formula & symmetry & system & theory & remark & result \\
\hline
MnCoZn₂ & I4/mmm & - & PET-OMat-S (machine-learned potential) & - & bulk modulus K 120 GPa \\
Bi₁₂HfO₂₀ & I23 & under biaxial strain of +1.2% in the (001) plane & PET-OMAD-S (machine-learned potential) & - & mean atomic volume 16.2 A^3/atom \\
Y6PdBr10 & P-1 & - & r2SCAN+rVV10 & - & root-mean-square displacement of bromine atoms along a at 298 K 0.148 Å; Br rms displacement from equilibrium along b, ⟨u_b²⟩^(1/2), at 298 K 0.146 Å; root-mean-square displacement of bromine along the c axis at 298 K 0.145 Å \\
interface between crystalline Y and a-ZrO₂, with 4.5 interfacial O atoms per nm² & - & - & r2SCAN meta-GGA & a learned potential made the glass & separated-electrode WF 3.135 eV; unrelaxed work of separation 4.835 J m-2 \\
Y₃Sc₃Al₂N₈ & R3m & uniaxially strained by +1.5% along [1-100], zero transverse strain & HSE06 hybrid DFT & - & theoretical direct gap E_g,dir 1.859 eV; strain energy per atom 2.992 meV per atom; stress along the uniaxial loading direction (positive for tension) 5.379 GPa \\
LaCrSe₃ & R-3 & - & r2SCAN+rVV10 & - & net magnetic moment μ 0.00 Bohr magnetons per atom \\
BaRuRhGe₂ & I-4m2 & - & r2SCAN meta-GGA & - & magnitude of e²qQ/h at the Ru site 30.3 MHz; max. NQR freq. (Ru) 9.10 MHz; principal component of the electric field gradient at the rhodium site 3.82 ×10²¹ V/m²; η_Q(Rh) 0.00; principal component of the electric field gradient at the germanium site 7.34 ×10²¹ V/m²; η_Q(Ge) 0.61 \\
ordered Zr₀.₅Ti₀.₅Ni & R-3m & - & r2SCAN meta-GGA & - & plasma frequency ω_p 2.86 eV; root mean square (RMS) electron velocity on the Fermi surface 2.93 ×10⁵ m/s; product of electrical resistivity ρ and carrier mean free path λ 19.3 ×10⁻¹⁶ Ω m²; lowest plasma frequency ω_p 2.69 eV; ω_p,max 2.94 eV; ρ_0λ along the best axis 18.7 ×10⁻¹⁶ Ω m² \\
MoO3 & Cc & - & r2SCAN+U, an upper bound & - & ferroelectric double-well depth 26.7 meV per atom; ferroelectric switching barrier 44.8 meV per atom \\
Sr₃Ag₂Zn₂Sb₄ & P-3m1 & under +6.75% shear between [1-100] and [0001] & r2SCAN meta-GGA & - & theoretical electronic band gap 0.00 eV \\
BiTiS₂ & R-3m & - & r2SCAN meta-GGA & - & interband ε_2 at 3 eV 6.5; interband ε_2 at 5 eV 6.7 \\
Rb3AuGe4 & Pmmn & - & r2SCAN meta-GGA & - & bulk/shear modulus ratio 1.98; v_l 2.70 km/s; transverse sound velocity 1.49 km/s; mean sound speed 1.66 km/s; θ_Debye 153 K; minimum lattice thermal conductivity 0.31 W/m·K \\
C₁₃H₁₀BrN₅O₈ & P1 & - & r2SCAN+rVV10 & - & m_h* (2° from a) 1.5 m₀; hole effective mass at 2° from the normal to the ac plane 19 m₀ \\
skutterudite Co₂Ge₃S₃ & - & F substituting for S, on the 18f position with (x, y, z) = (0.02, 0.84, 0.83) & r2SCAN with HSE06 band edges & further charges may be stable & number of unpaired electrons per defect of charge +1 0.00; number of unpaired electrons per defect of charge 0 1 \\
PdSi/ZnO (0001) Schottky contact & - & - & r2SCAN with HSE06 band edges & this method failed its lab check & n-type barrier height -0.02 eV; p-type barrier height 2.52 eV \\
SrNiF₄ & P2₁/c & - & r2SCAN+U & - & average QTAIM charge of Sr 1.74 e; average QTAIM charge of Ni 1.49 e; average QTAIM charge of F -0.81 e \\
Rh₂CoAgAl₄ & R-3m & - & rev-vdW-DF2 & doubtful: it includes the strain energy of another functional's geometry & formation enthalpy -0.63 eV/atom \\
Rh₅B₄(10-11) surface & P6₃/mmc & terminated by Rh over Rh (out of RhB), B, B, B (out of RhB), Rh, B and Rh & r2SCAN meta-GGA & - & surface formation energy 2.60 J m-2 \\
Mg₆Ag₅Bi & Immm & - & r2SCAN meta-GGA & - & Mg–Ag nearest-neighbor distance 2.81 Å; Mg–Bi nearest-neighbor distance 3.03 Å \\
ordered HgS₀.₈Te₀.₂ & I-4m2 & - & SevenNet-0 (machine-learned potential) & - & c44 4.76 GPa; ν_H 0.425; polycrystalline longitudinal sound velocity 2.712 km/s; speed of sound (shear waves, polycrystal) 0.980 km/s; θ_D^el 108.0 K \\
TiMnB & P-62m & - & r2SCAN meta-GGA & - & worst-axis ρ_0λ 47.7 ×10⁻¹⁶ Ω m²; transport spin polarization P_t 52 % \\
N₂SI₂ & P2₁/c & isolated sheet, 2 layers thick & rev-vdW-DF2 & - & energy of cleavage 0.21 J m-2 \\
Cr₃SeI₆Br & P3m1 & - & r2SCAN+U+rVV10 & - & exfoliation energy 15.7 meV/Å²; energy cost per atom of exfoliating a layer 74 meV per atom; ΔV_vac across the monolayer 0.16 eV \\
MoSTe & R3m & +2% biaxial strain in (0001), no Poisson relaxation & rev-vdW-DF2 & - & strain energy per atom 10.36 meV per atom; mean in-plane stress (negative in compression) 3.871 GPa \\